First-principles data

Within EAM (force field), cubic CoMo$_{15}$ (space group Pm$\bar{3}$m) is found to have a volume of 15.5 Å³ per atom. rhombohedral InAl$_{4}$As$_{4}$Bi (space group R3m) was studied in DFT (r2SCAN) (remark: doubtful), where its lattice thermal conductivity along the c axis at 300 K equals 9.632 W/(m K). Within WC, a (0001)-oriented slab of Co$_{3}$Ti (~8 Å thick, outermost Ti replaced by Mn) is found to have a net magnetic moment of 0.99 μB per atom. Within hybrid DFT (HSE06), rhombohedral SnIn$_{2}$NiO$_{6}$ (space group R3) is found to have a calculated band gap of 2.83 eV. monoclinic TiLiRbSe$_{3}$ (space group C2/c) was studied in r2SCAN+rVV10 shifted to the HSE06 gap, where its refractive index at 589 nm (at 40° from a) equals 2.34, its refractive index at 589 nm (along b) equals 2.95 and its refractive index at 589 nm (at 30° from c) equals 3.54. Within r2SCAN+rVV10, monoclinic C$_{14}$H$_{19}$ClO (space group P2$_{1}$/m) is found to have a hole mass (along a) of 24 m_e. Within DFT (r2SCAN), BaGa3Ge (space group I4mm) is found to have a mean Bader basin volume (Ba) of 26.1 Å³, a mean Bader basin volume (Ga) of 20.8 Å³ and a mean Bader basin volume (Ge) of 24.8 Å³. monoclinic MgAg$_{2}$Cl$_{5}$ (space group C2/m) was studied in r2SCAN+rVV10, where its formation energy equals -1.17 eV per atom.